{"formula": "HfIn2Al", "sg": "I-4m2", "xc": "r²SCAN+SOC", "unit-cell volume [Å³]": 163.0, "number of formula units Z": 2}